Calculated properties

HSE06 run on monoclinic thallium cobalt scandium fluoride (Tl2Co3ScF12) in No. 12 finished: magnitude of the largest Co magnetic moment within atomic spheres = 2.87 μ_B, magnitude of the largest F magnetic moment within atomic spheres = 0.12 μ_B
HSE06 run on Fe7O8 in P-1 finished: magnitude of the largest Fe magnetic moment within atomic spheres = 4.02 μ_B, magnitude of the largest O magnetic moment within atomic spheres = 0.10 μ_B
HSE06 run on tetragonal chromium titanium oxide (Cr2TiO4) in No. 141 finished: magnitude of the largest Cr magnetic moment within atomic spheres = 3.00 μ_B
HSE06 run on monoclinic strontium lanthanum iron oxide (SrLa3Fe4O12) in No. 6 finished: magnitude of the largest Fe magnetic moment within atomic spheres = 3.86 μ_B